Q: What does r²SCAN give for AsPO5 (space group P212121) (at 300 K)?
A: The third-order anharmonic force in classically sampled thermal configurations as a percent of the harmonic force is 12, the percentage contribution of four-phonon processes to the scattering of heat-carrying phonons is 11 and the Wigner coherence term as a percentage of total κ_L is 4.

Q: What does r²SCAN give for oP10-chromium tetraboride (T/K = 300)?
A: The third-order anharmonic force in classically sampled thermal configurations as a percent of the harmonic force is 13, the percentage contribution of four-phonon processes to the scattering of heat-carrying phonons is 3 and the Wigner coherence term as a percentage of total κ_L is 0.00.